Computed values

Compound  Space group  System  Method  Remark  Result
LiAl₃  R-3m  (10-17) facet  DFT (PBEsol)  -  surface energy per unit area 0.9 J/m^2
Ca₈Ga₂Ge  C2/m  -  DFT (r2SCAN)  -  plasma frequency ωp 1.91 eV; rms band velocity at the Fermi level 3.33 ×10⁵ m/s; figure of merit ρ0λ 47.8 ×10⁻¹⁶ Ω m²; minimum plasma frequency 1.69 eV; largest principal value of ωp 2.05 eV; ρλ along the most favorable axis 44.1 ×10⁻¹⁶ Ω m²
Rb₉BaCu₂Sb₄  P1  far pair  DFT (PBEsol)  doubtful: the moment doesn't fit the electron count, so bands are partly filled on this k-mesh  net spin magnetisation per cell 1.75 μB; maximum site-projected spin moment 0.103 μB
YSc2PtAu2In3  Amm2  -  DFT (r2SCAN)  -  Re εr at 633 nm wavelength 2.0; ε″(633 nm) 23